Crystal & Symmetry & Theory & Result \\
\hline
Al$_4$Rh$_3$ & R$\bar{3}$m, #166 & SevenNet-l3i5 (machine-learned potential) & volume of the conventional unit cell (hexagonal axes, Z = 3) 315.1 Å³; volume per atom 15.01 Å³ \\
In3AlP2Sb2 & Amm2 & PET-OMat-S (machine-learned potential) & volume of the conventional unit cell 944.8 Å³; number of formula units Z 4 \\